First-principles data

Task: estimate the PBE result for In2TeSe in P4/mmm, no. 123.
Answer: unit cell volume (4 atoms) 114.5 Å³